r2SCAN+rVV10 run on tantalum(110)/BaO-terminated barium zirconate (001) interface finished: spacing = 2.44 Å
r2SCAN+rVV10 run on MgZn4Te5 (P3m1), at 300 K finished: cubic forces at classical thermal displacements percent of harmonic = 22, four phonon percent of heat carrying phonons scattering = 22
r2SCAN+U run on FeGa2(PO4)3 (C2) finished: hole mass (at 5° from a) = 32 m_e
r2SCAN+U+rVV10 run on (NH4)2Mn3(P2O7)2·2H2O (P21/c) finished: elastic constant (C44) = 34.7 GPa, elastic constant (C55) = 26.7 GPa, elastic constant (C66) = 14.3 GPa, elastic constant (C15) = 8.6 GPa, elastic constant (C25) = 1.2 GPa, elastic constant (C35) = 4.4 GPa
r2SCAN+rVV10 run on C16H24Cl6N2Pt (P-1) finished: computed band gap = 2.54 eV
r2SCAN + spin-orbit coupling run on BaC4O4 (I4/mcm) finished: r2SCAN gap with the coupling = 3.04 eV
DFT-HSE06 run on Pb15TiO17 (Pmm2) finished: computed band gap with spin-orbit coupling = 1.88 eV
DFT-r2SCAN run on TiNbCu2Sn4 (P4mm) finished: quadrupole coupling size (Nb) = 40.1 MHz, highest NQR line (Nb) = 6.68 MHz, field gradient Vzz (Cu) = -0.41 ×10²¹ V/m², field gradient's asymmetry (Cu) = 0.52, quadrupole coupling size (Cu) = 2.18 MHz, highest NQR line (Cu) = 1.14 MHz